Calculated properties

When Al<sub>2</sub>SiS (I-42d, no. 122) is calculated with r2SCAN meta-GGA (remark: signs depend on the cell's orientation), the ions' part of the Pockels coefficient (r63) is 0.10 pm/V and the ions' part of the Pockels coefficient (r41) is -0.20 pm/V. We ran r2SCAN meta-GGA on CaZn<sub>2</sub>Ti<sub>2</sub>O<sub>7</sub> (calcium zinc titanium oxide) (Imm2, no. 44) (remark: signs depend on the cell's orientation) and found that its ions' part of the Pockels coefficient (r51) is 6.05 pm/V, its ions' part of the Pockels coefficient (r42) is 4.58 pm/V, its ions' part of the Pockels coefficient (r13) is 2.64 pm/V, its ions' part of the Pockels coefficient (r23) is 2.30 pm/V and its ions' part of the Pockels coefficient (r33) is 0.82 pm/V. When Au3NbTe4 (P-43m) is calculated with r²SCAN and r²SCAN+rVV10 (remark: signs depend on the cell's orientation), the ions' part of the Pockels coefficient (r41) is -0.72 pm/V. We ran r2SCAN meta-GGA on BaSiTeO<sub>6</sub> (P312, no. 149) (remark: signs depend on the cell's orientation) and found that its ions' part of the Pockels coefficient (r22) is 0.39 pm/V and its ions' part of the Pockels coefficient (r41) is 0.20 pm/V. When Ba<sub>3</sub>Si<sub>6</sub>O<sub>9</sub>N<sub>4</sub> (P3, no. 143) is calculated with r2SCAN meta-GGA (remark: signs depend on the cell's orientation), the ions' part of the Pockels coefficient (r51) is 0.28 pm/V, the ions' part of the Pockels coefficient (r13) is -0.33 pm/V, the ions' part of the Pockels coefficient (r22) is 0.05 pm/V, the ions' part of the Pockels coefficient (r11) is 0.23 pm/V, the ions' part of the Pockels coefficient (r41) is 0.06 pm/V and the ions' part of the Pockels coefficient (r33) is -0.03 pm/V. We ran r2SCAN meta-GGA on ZnInGaSe<sub>2</sub>S<sub>2</sub> (P1, no. 1) (remark: signs depend on the cell's orientation) and found that its ions' part of the Pockels coefficient (r41) is -0.79 pm/V, its ions' part of the Pockels coefficient (r52) is -0.73 pm/V, its ions' part of the Pockels coefficient (r63) is -0.36 pm/V, its ions' part of the Pockels coefficient (r43) is -0.20 pm/V, its ions' part of the Pockels coefficient (r11) is -0.21 pm/V and its ions' part of the Pockels coefficient (r53) is -0.23 pm/V. When aluminum arsenate (AlAsO<sub>4</sub>) (P3<sub>1</sub>21, no. 152) is calculated with r2SCAN meta-GGA (remark: signs depend on the cell's orientation), the ions' part of the Pockels coefficient (r11) is -0.11 pm/V and the ions' part of the Pockels coefficient (r41) is -0.19 pm/V. We ran r2SCAN meta-GGA on Ba(BF<sub>4</sub>)F (Pmn2<sub>1</sub>, no. 31) (remark: signs depend on the cell's orientation) and found that its ions' part of the Pockels coefficient (r33) is -0.23 pm/V, its ions' part of the Pockels coefficient (r51) is 0.28 pm/V, its ions' part of the Pockels coefficient (r13) is 0.11 pm/V, its ions' part of the Pockels coefficient (r23) is -0.20 pm/V and its ions' part of the Pockels coefficient (r42) is 0.06 pm/V. When Pb3Zn3(TeO6)(PO4)2 (P321) is calculated with r2SCAN meta-GGA (remark: signs depend on the cell's orientation), the ions' part of the Pockels coefficient (r11) is 7.47 pm/V and the ions' part of the Pockels coefficient (r41) is 0.76 pm/V. When AgZn3GaS5 (P1) is calculated with r2SCAN meta-GGA (remark: signs depend on the cell's orientation), the ions' part of the Pockels coefficient (r11) is 0.79 pm/V, the ions' part of the Pockels coefficient (r21) is -0.55 pm/V, the ions' part of the Pockels coefficient (r31) is -0.50 pm/V, the ions' part of the Pockels coefficient (r53) is -0.46 pm/V, the ions' part of the Pockels coefficient (r62) is -0.44 pm/V and the ions' part of the Pockels coefficient (r22) is 0.07 pm/V. When CdZnGe2P4 (I-4) is calculated with r2SCAN meta-GGA (remark: signs depend on the cell's orientation), the ions' part of the Pockels coefficient (r63) is 0.43 pm/V, the ions' part of the Pockels coefficient (r41) is 0.38 pm/V, the ions' part of the Pockels coefficient (r13) is 0.02 pm/V and the ions' part of the Pockels coefficient (r51) is 0.02 pm/V. When Li<sub>2</sub>PO<sub>2</sub>N (Cmc2<sub>1</sub>, no. 36) is calculated with r2SCAN meta-GGA (remark: signs depend on the cell's orientation), the ions' part of the Pockels coefficient (r33) is 0.65 pm/V, the ions' part of the Pockels coefficient (r23) is -0.12 pm/V, the ions' part of the Pockels coefficient (r42) is -0.13 pm/V, the ions' part of the Pockels coefficient (r13) is -0.38 pm/V and the ions' part of the Pockels coefficient (r51) is -0.27 pm/V. When ordered Mg<sub>0.5</sub>Zn<sub>0.5</sub>S (Cm, no. 8) is calculated with r2SCAN meta-GGA (remark: signs depend on the cell's orientation), the ions' part of the Pockels coefficient (r21) is -0.05 pm/V, the ions' part of the Pockels coefficient (r13) is 0.00 pm/V, the ions' part of the Pockels coefficient (r62) is -0.03 pm/V, the ions' part of the Pockels coefficient (r51) is -0.21 pm/V, the ions' part of the Pockels coefficient (r11) is -0.16 pm/V and the ions' part of the Pockels coefficient (r33) is 0.00 pm/V. When Dy<sub>3</sub>CuGeS<sub>7</sub> (P6<sub>3</sub>, no. 173) is calculated with r2SCAN meta-GGA (remark: signs depend on the cell's orientation), the ions' part of the Pockels coefficient (r33) is 0.73 pm/V, the ions' part of the Pockels coefficient (r13) is -1.02 pm/V, the ions' part of the Pockels coefficient (r51) is -0.26 pm/V and the ions' part of the Pockels coefficient (r41) is -0.04 pm/V. When Zn<sub>3</sub>Ga<sub>2</sub>Se<sub>6</sub> (zinc gallium selenide) (R3, no. 146) is calculated with r2SCAN meta-GGA (remark: signs depend on the cell's orientation), the ions' part of the Pockels coefficient (r33) is -0.36 pm/V, the ions' part of the Pockels coefficient (r51) is 0.32 pm/V, the ions' part of the Pockels coefficient (r13) is 0.14 pm/V, the ions' part of the Pockels coefficient (r11) is 0.23 pm/V, the ions' part of the Pockels coefficient (r41) is 0.16 pm/V and the ions' part of the Pockels coefficient (r22) is -0.08 pm/V. We ran r²SCAN and r²SCAN+rVV10 on MgHgSeS (R3m, no. 160) (remark: signs depend on the cell's orientation) and found that its ions' part of the Pockels coefficient (r22) is -5.11 pm/V, its ions' part of the Pockels coefficient (r33) is 0.04 pm/V, its ions' part of the Pockels coefficient (r51) is -3.11 pm/V and its ions' part of the Pockels coefficient (r13) is -2.23 pm/V. We ran r²SCAN and r²SCAN+rVV10 on Rb<sub>2</sub>TeSe<sub>2</sub> (Cmc2<sub>1</sub>, no. 36) (remark: signs depend on the cell's orientation) and found that its ions' part of the Pockels coefficient (r33) is 14.9 pm/V, its ions' part of the Pockels coefficient (r51) is 12.8 pm/V, its ions' part of the Pockels coefficient (r13) is 12.2 pm/V, its ions' part of the Pockels coefficient (r42) is 1.42 pm/V and its ions' part of the Pockels coefficient (r23) is 0.05 pm/V. We ran r2SCAN meta-GGA on Sm3WO6(BO3) (P63) (remark: signs depend on the cell's orientation) and found that its ions' part of the Pockels coefficient (r33) is 1.68 pm/V, its ions' part of the Pockels coefficient (r41) is -0.10 pm/V, its ions' part of the Pockels coefficient (r51) is 0.00 pm/V and its ions' part of the Pockels coefficient (r13) is 0.10 pm/V.